We ran r2SCAN+SOC on holes in Y(SeO3)F (P21/c) and found that its Seebeck coefficient at 300 K and a carrier concentration of 1e+18 cm⁻³ is 736 μV/K, its Seebeck coefficient at 300 K and a carrier concentration of 1e+19 cm⁻³ is 537 μV/K, its Seebeck coefficient at 300 K and a carrier concentration of 1e+20 cm⁻³ is 340 μV/K and its Seebeck coefficient at 300 K and a carrier concentration of 1e+21 cm⁻³ is 147 μV/K.
We ran PBEsol+DMFT on cubic ZrCuF6 and found that its largest local d moment surviving at long times in the paramagnet is 0.960 μB and its max. instantaneous d moment is 0.982 μB.
We ran r2SCAN+rVV10 on BiNi2Te3 (No. 164) and found that its maximum ρλ over the transport axes is 23.1 ×10⁻¹⁶ Ω m².
We ran DFT-r2SCAN on the (001) surface plane of MnCoAl2 (No. 123) and found that its E_surf is 1.9 J/m².
When RbPbGaF6 (No. 149) is calculated with DFT-r2SCAN, the band gap E_g neglecting spin-orbit coupling (r2SCAN) is 4.84 eV.
When CaAu6 (No. 15) is calculated with DFT-r2SCAN, the ΔE_f is -0.4 eV per atom.
When C16H18Br2N2NiO2S4 (P-1) is calculated with r2SCAN+rVV10, the DOS effective mass m_d* of the conduction band is 6.1 mₑ, the 300 K effective density of conduction-band states N_C is 3.8e+20 cm⁻³, the energy offset of the next same-spin conduction band is 0.01 eV, the energy separation to the opposite-spin conduction band minimum is 0.01 eV, the m_h* is 12 mₑ and the m_dh* is 5.1 mₑ.
When ZrAuZnGa (Pmmm) is calculated with DFT-r2SCAN, the elastic constant C11 is 189 GPa, the elastic constant C12 is 106 GPa, the elastic constant C13 is 101 GPa, the elastic constant C22 is 171 GPa, the elastic constant C23 is 86.4 GPa and the elastic constant C33 is 172 GPa.
We ran r2SCAN+rVV10 on SrAu2Se2 (No. 141) (evaluated at temperature T = 300 K) and found that its phononic part of the thermal conductivity for heat flow along the crystallographic a axis is 1.5 W/mK, its κ_L along b is 1.5 W/mK and its lattice thermal conductivity along the c axis is 0.39 W/mK.
We ran r2SCAN+U+rVV10 on Mn3Sn5Br16 (No. 8) and found that its shortest Mn–Br bond length is 2.69 angstrom and its shortest Sn–Br bond length is 2.87 angstrom.
When Ni9CuGa2 (No. 123) is calculated with DFT-r2SCAN, the magnetic moment is 0.3 μB per atom.
We ran B3LYP on spinel Tm2CdS4 and found that its unit cell dimension a is 11.259 angstrom. Measurements on it find a = 11.1 Å (spinel).
We ran r2SCAN+DMFT at 600 K with no U on the anions, paramagnetic, from the conductivity under 0.5 eV on Ti8O2N3 (R-3m) (double counting: following, bands: r2scan, kelvin: 600, wavelength: 5000) and found that its plasma energy ħω_p from σ_1(ω) below 0.5 eV in dynamical mean-field theory is 4.08 eV.
When a Cu2GeS3(010) [Cc]/CaTiO3(100) [Pnma] stack is calculated with r2SCAN+rVV10, the separation work is 1.10 J/m², the shortest interfacial contact distance is 1.84 angstrom and the interface dipole (ID) is 1.37 eV.
We ran DFT-r2SCAN on PtSn4 (No. 68) and found that its Drude plasma energy ħΩ_p is 3.79 eV, its RMS Fermi velocity is 6.94 ×10⁵ m/s, its ρ·λ is 25.1 ×10⁻¹⁶ Ω m², its minimum unscreened plasma frequency is 3.60 eV, its largest principal value of ω_p is 4.02 eV and its ρ_0λ along the best axis is 23.1 ×10⁻¹⁶ Ω m².
When Nb2FePt (No. 123) is calculated with DFT-r2SCAN, the Im ε_inter at ħω = 0.5 eV is 70, the Im ε_inter at ħω = 0.75 eV is 67, the Im ε_inter at ħω = 1 eV is 57, the Im ε_inter at ħω = 1.25 eV is 43, the Im ε_inter at ħω = 1.5 eV is 34 and the Im ε_inter at ħω = 2 eV is 24.
When FrOsF6 (No. 148) is calculated with DFT-r2SCAN, the magnitude of the Os spin magnetic moment with spin-orbit coupling is 1.37 μB.
We ran r2SCAN+U+rVV10 on MoF4 (No. 1) and found that its shear modulus G is 20.6 GPa, its modulus of elasticity is 53.5 GPa, its lateral contraction ratio ν is 0.30, its density is 4.63 g/cm³, its bulk modulus −V(∂P/∂V) is 32.2 GPa and its A_U is 46.
When α-AgSO4 (No. 15) is calculated with DFT-r2SCAN, the elastic constant C11 is 173 GPa, the elastic constant C12 is 13.1 GPa, the elastic constant C13 is 21.8 GPa, the elastic constant C22 is 56.3 GPa, the elastic constant C23 is 9.9 GPa and the elastic constant C33 is 50.1 GPa.
When Cs2ZrO3 (No. 63) is calculated with r2SCAN+SOC, the spin-orbit-induced spin splitting in the valence band is 0.00 meV, the valence-band spin-splitting strength α_v is 0.00 eV Å, the conduction-band spin splitting is 0.00 meV and the coefficient α of the linear-in-k spin splitting in the conduction band is 0.00 eV Å.
We ran r2SCAN+rVV10 on Cs2AgPuCl6 (No. 225) and found that its DOS effective mass m_d* of the conduction band is 5.7 mₑ, its 300 K effective density of conduction-band states N_C is 3.4e+20 cm⁻³, its energy offset of the next same-spin conduction band is 0.04 eV, its energy separation to the opposite-spin conduction band minimum is 1.62 eV, its m_dh* is 25 mₑ and its N_v at 300 K is 3.2e+21 cm⁻³.
We ran DFT-PBEsol on LiOsF6 (No. 149) (remark: without LO-TO splitting) and found that its highest Γ-point phonon frequency is 668 cm^-1.
We ran HSE06+SOC on CB electrons in LaInOSe2 (No. 129) and found that its largest ratio of power factor to scattering time at 300 K is 7.1 ×10¹⁰ W/(m K² s), its largest ratio of power factor to scattering time at 600 K is 23 ×10¹⁰ W/(m K² s) and its largest ratio of power factor to scattering time at 900 K is 44 ×10¹⁰ W/(m K² s).
We ran DFT (LDA) on Hf2RuRh (No. 225) (remark: doubtful: it includes the strain energy of another functional's geometry) and found that its ΔE_f is -0.8 eV per atom.